Computed values

Compound	Symmetry	Case	Functional	Migration barrier for Ni by vacancies along the easiest path, by a learned potential [eV]
ScHf3Ni12	Im-3m	ion: Ni, by: vacancy, directions: 1	a learned potential (on structures that it relaxed and DFT didn't)	1.10